Calculated properties

Cs8Li4Ga3AlAs8 in C2 | HSE06+D3 | conventional cell volume 1288 Å³ | number of formula units Z 2
Mo5Si3C Nowotny phase | r2SCAN | unit cell volume (18 atoms) 238.7 Å³